Computed values

compound; space group; method; E_form [eV/atom]
Ta3Mo8; C2/m; PET-MAD-S 1.6 (machine-learned potential); -0.1
MnSi(BO3)2; R-3; r2SCAN+U; -2.6
RuV2O7; Pnna; r2SCAN+rVV10; -2.1
Sc3GeSe2; Immm; r²SCAN; -1.6
Hf2Nb2C3; R-3m; r²SCAN; -0.9
Na2PbGeSe4; Cm; r2SCAN+rVV10; -0.8
Rb3Y2ScTe6; C2/m; r2SCAN+rVV10; -1.6
Mg5Ta3N8; R-3m; r²SCAN; -1.3
Fe2Ni3Rh4; C2/m; r²SCAN; 0.0
ordered Mg0.2Cd0.4Zn0.4O; C2221; PBEsol; -1.5
Ba4Nb3O12; P63mc; r²SCAN; -3.0
Mg3Cu3Bi4; P-43m; PBEsol; 0.1
BaAu6Sn2; P4/mmm; r²SCAN; -0.3
Be2SnGe2As2Te; P-4m2; r²SCAN; -0.2
V3Mo3Sn2; R32; LAK; -0.1
ordered Mg0.5Hg0.5O; Pmmn; PBEsol; -1.5